Computed values

- monoclinic AgPb2Br5 (space group C2/c): r2SCAN+rVV10 field gradient Vzz at Br 11.70 10²¹ V/m², asymmetry η of the gradient at Br 0.76, quadrupole resonance frequency of ⁷⁹Br 47.6 MHz, quadrupole coupling of ⁷⁹Br 87.30 MHz
- monoclinic NbOBr2 (space group C2): r2SCAN+rVV10 field gradient Vzz at Br -20.57 10²¹ V/m², asymmetry η of the gradient at Br 0.51, quadrupole resonance frequency of ⁷⁹Br 80.0 MHz, quadrupole coupling of ⁷⁹Br 153.5 MHz
- tetragonal BiOBr: r2SCAN+rVV10 field gradient Vzz at Br -5.19 10²¹ V/m², asymmetry η of the gradient at Br 0.00, quadrupole resonance frequency of ⁷⁹Br 19.4 MHz, quadrupole coupling of ⁷⁹Br 38.70 MHz